1T-RhTe2 in P-3m1, No. 164 was studied in PET-MAD-S 1.6 (machine-learned potential), where its cell volume equals 74.23 Å³ and its number of atoms in the cell equals 3.

La3Mg in Pm-3m was studied in SevenNet-l3i5 (machine-learned potential), where its cell volume (4 atoms) equals 134.8 Å³.